Simulation summary

* Tb$_{3}$WO$_{9}$B in P6$_{3}$, hexagonal, W vacancy ($\mathrm{V_{W}}$): HSE06 hybrid DFT (remark: further charges may be stable; 4f levels left out) transition level above valence band (+4/+3) 0.15 eV, transition level below conduction band (+4/+3) 4.71 eV, transition level above valence band (-2/-4) 3.25 eV, transition level below conduction band (-2/-4) 1.61 eV
* ordered Hf$_{0.5}$Zr$_{0.5}$O$_{2}$ in Pc, monoclinic, Zr-site Al ($\mathrm{Al_{Zr}}$), ordered alloy structure: HSE06 hybrid DFT (remark: the host may rearrange around Al_Zr(+1)) transition level above valence band (+1/0) 0.52 eV, transition level below conduction band (+1/0) 5.06 eV
* cubic Dy$_{2}$O$_{3}$, Dy-site Pm ($\mathrm{Pm_{Dy}}$), 24d site (0.28, 0, 0.25): r²SCAN with HSE06 band edges (remark: 4f levels left out) transition level above valence band (0/-1) 5.32 eV, transition level below conduction band (0/-1) 0.16 eV
* GaP, Zn-vacancy pair ($\mathrm{Zn_{Ga}}$–$\mathrm{V_{Ga}}$): r2SCAN meta-GGA (remark: the host may rearrange around Zn_Ga–v_Ga(-2); Zn_Ga–v_Ga can rearrange into a lower defect) transition level above valence band (-2/-3) 0.83 eV
* ZnGaInO$_{4}$ in P2/m, monoclinic, Hf-F pair ($\mathrm{Hf_{In}}$–$\mathrm{F_{i}}$), ordered alloy structure: PBE0 (remark: the host may rearrange around Hf_In–F_i(+1); Hf_In–F_i can rearrange into a lower defect) transition level above valence band (+1/0) 1.13 eV
* TiSr$_{2}$O$_{3}$F$_{2}$ in P4/nmm, tetragonal, Ti-site Al ($\mathrm{Al_{Ti}}$): r²SCAN with HSE06 band edges (remark: further charges may be stable) transition level above valence band (0/-1) 1.03 eV, transition level below conduction band (0/-1) 2.93 eV
* orthorhombic Bi$_{2}$S$_{3}$, Bi-site Sn ($\mathrm{Sn_{Bi}}$), crystallographic site 4c, frac. coords. [0.01, 0.25, 0.17]: HSE06 hybrid DFT (remark: further charges may be stable) transition level above valence band (+1/-1) 0.96 eV, transition level below conduction band (+1/-1) 1.03 eV
* AlGaZn$_{3}$Se$_{6}$ in R3, rhombohedral, Ga-on-Al antisite defect ($\mathrm{Ga_{Al}}$): r²SCAN with HSE06 band edges transition level above valence band (+1/0) 0.07 eV, transition level below conduction band (+1/0) 2.51 eV
* columbite-type V$_{2}$MgO$_{6}$, vanadium interstitial: HSE06 hybrid DFT (remark: further charges may be stable) transition level above valence band (+5/+4) 1.74 eV, transition level below conduction band (+5/+4) 1.82 eV, transition level above valence band (+4/0) 2.23 eV, transition level below conduction band (+4/0) 1.33 eV
* minrecordite (CaZnC$_{2}$O$_{6}$), Ca vacancy ($\mathrm{V_{Ca}}$): HSE06 hybrid DFT transition level above valence band (0/-1) 1.01 eV, transition level below conduction band (0/-1) 5.17 eV, transition level above valence band (-1/-2) 1.11 eV, transition level below conduction band (-1/-2) 5.07 eV
* Mg2ZnS3 in Cc, interstitial H: r²SCAN with HSE06 band edges transition level above valence band (+1/-1) 2.32 eV, transition level below conduction band (+1/-1) 1.78 eV
* Ba2SrWO6 in R-3, Sr on Ba's site: r²SCAN with HSE06 band edges transition level above valence band (+2/0) 0.94 eV, transition level below conduction band (+2/0) 3.50 eV
* monoclinic ZrO$_{2}$ in P2$_{1}$/c, monoclinic, O-site Cl ($\mathrm{Cl_{O}}$): r2SCAN meta-GGA (remark: the host may rearrange around Cl_O(+3)) transition level above valence band (+3/+1) -0.18 eV
* amorphous LaAlO3, Zr on La's site, mean over sites: r2SCAN meta-GGA (remark: the same calculation in HSE06 failed its lab check; a learned potential made the glass) transition level above valence band (+1/0) 3.67 eV, transition level above valence band (0/-1) 3.99 eV, transition level above valence band (+1/-1) 3.83 eV
* InMg$_{2}$AgTe$_{4}$ in I$\bar{4}$2m, tetragonal, Mg-site Li ($\mathrm{Li_{Mg}}$): r²SCAN+rVV10 with HSE06 band edges transition level above valence band (0/-1) 0.15 eV, transition level below conduction band (0/-1) 1.91 eV
* NH$_{4}$CsF$_{2}$ in Pnma, orthorhombic, F-on-N antisite defect ($\mathrm{F_{N}}$): r²SCAN with HSE06 band edges (remark: further charges may be stable) transition level above valence band (+2/0) 4.30 eV, transition level below conduction band (+2/0) 3.42 eV
* BiGeTe$_{3}$ in P$\bar{3}$1m, trigonal, Te-site As ($\mathrm{As_{Te}}$): r²SCAN+rVV10 with HSE06 band edges transition level above valence band (0/-1) 0.01 eV, transition level below conduction band (0/-1) 0.74 eV
* NbInO$_{4}$ in P2/c, monoclinic, O vacancy ($\mathrm{V_{O}}$), Wyckoff position 4g (0.24, 0.12, 0.6): DD-RSH-CAM (remark: further charges may be stable) transition level above valence band (+2/0) 4.07 eV, transition level below conduction band (+2/0) 1.88 eV, transition level above valence band (0/-1) 4.54 eV, transition level below conduction band (0/-1) 1.41 eV, transition level above valence band (-1/-2) 5.86 eV, transition level below conduction band (-1/-2) 0.09 eV
* orthorhombic CoYO$_{3}$, Co-site vanadium: r²SCAN with HSE06 band edges transition level above valence band (+2/+1) 1.67 eV, transition level below conduction band (+2/+1) 1.50 eV, transition level above valence band (+1/0) 2.31 eV, transition level below conduction band (+1/0) 0.86 eV, transition level above valence band (0/-1) 2.61 eV, transition level below conduction band (0/-1) 0.56 eV
* BiIr2Ti2As in Pm, Se_As defect, site 1b at 0.62 0.5 0.39: r²SCAN with HSE06 band edges (remark: further charges may be stable) transition level above valence band (+1/0) 1.08 eV, transition level below conduction band (+1/0) 0.16 eV
* T-YTaO4 in I41/a, Mg on Y's site: DD-RSH-CAM transition level above valence band (+1/-1) 1.90 eV, transition level below conduction band (+1/-1) 5.46 eV
* monoclinic HfO2 in P21/c, Sr on Hf's site next to Ti on Hf's site: HSE06 hybrid DFT transition level above valence band (-2/-3) 4.42 eV, transition level below conduction band (-2/-3) 1.26 eV
* ordered CuIn$_{0.5}$Ga$_{0.5}$S$_{2}$ in I$\bar{4}$, tetragonal, Ga vacancy ($\mathrm{V_{Ga}}$): HSE06 hybrid DFT transition level above valence band (0/-1) 0.48 eV, transition level below conduction band (0/-1) 1.19 eV, transition level above valence band (-1/-2) 0.76 eV, transition level below conduction band (-1/-2) 0.91 eV, transition level above valence band (-2/-3) 1.27 eV, transition level below conduction band (-2/-3) 0.40 eV
* Zr$_{3}$Sr$_{2}$O$_{8}$ in C2/m, monoclinic, Zr-site Al ($\mathrm{Al_{Zr}}$), Wyckoff position 2a (0, 0, 0): r²SCAN with HSE06 band edges (remark: further charges may be stable) transition level above valence band (+1/0) 1.25 eV, transition level below conduction band (+1/0) 4.26 eV, transition level above valence band (0/-1) 1.41 eV, transition level below conduction band (0/-1) 4.09 eV
* La2TiO5 in Pnma, Ti on La's site, site 4c at 0.1 0.25 0.22: DD-RSH-CAM transition level above valence band (+1/0) 3.98 eV, transition level below conduction band (+1/0) 2.79 eV
* Ga$_{2}$ZnSiAs$_{4}$ in I$\bar{4}$2m, tetragonal, As-site C ($\mathrm{C_{As}}$): HSE06 hybrid DFT transition level above valence band (0/-1) 0.02 eV, transition level below conduction band (0/-1) 1.66 eV
* Al$_{2}$CaTe$_{4}$ in P4/nbm, tetragonal, Al-on-Ca antisite defect ($\mathrm{Al_{Ca}}$): r²SCAN+rVV10 with HSE06 band edges transition level above valence band (+1/0) 0.79 eV, transition level below conduction band (+1/0) 1.19 eV, transition level above valence band (0/-1) 1.00 eV, transition level below conduction band (0/-1) 0.98 eV
* LiSi$_{2}$N$_{3}$ in Cmc2$_{1}$, orthorhombic, Si-on-N antisite defect ($\mathrm{Si_{N}}$), Wyckoff position 4a (0, 0.23, 0.57): HSE06 hybrid DFT (remark: further charges may be stable) transition level above valence band (0/-1) 3.39 eV, transition level below conduction band (0/-1) 3.12 eV
* In$_{6}$S$_{7}$ in P2$_{1}$/m, monoclinic, S-site Cl ($\mathrm{Cl_{S}}$), 2e Wyckoff site, (x, y, z) = (0.83, 0.25, 0.97): r²SCAN with HSE06 band edges transition level above valence band (+1/0) 0.80 eV, transition level below conduction band (+1/0) 0.01 eV
* pseudocubic Si$_{3}$P$_{4}$ in P$\bar{4}$3m, cubic, P-on-Si antisite defect ($\mathrm{P_{Si}}$): r²SCAN with HSE06 band edges (remark: further charges may be stable) transition level above valence band (+1/0) 0.97 eV, transition level below conduction band (+1/0) 0.04 eV
* triclinic Mo$_{2}$Ag$_{2}$O$_{7}$, O interstitial ($\mathrm{O_{i}}$): HSE06 hybrid DFT (remark: further charges may be stable) transition level above valence band (0/-2) 1.54 eV, transition level below conduction band (0/-2) 1.55 eV
* Li$_{3}$NaSiO$_{4}$ in I4$_{1}$/a, tetragonal, Na-site Tm ($\mathrm{Tm_{Na}}$): HSE06 hybrid DFT (remark: further charges may be stable; 4f levels left out) transition level above valence band (+2/+1) 5.16 eV, transition level below conduction band (+2/+1) 1.31 eV, transition level above valence band (+1/0) 5.66 eV, transition level below conduction band (+1/0) 0.82 eV